At the HSE06 level, CsLaTh2O6 in C2/m, monoclinic shows a volume per atom of 17.4 Å³ per atom.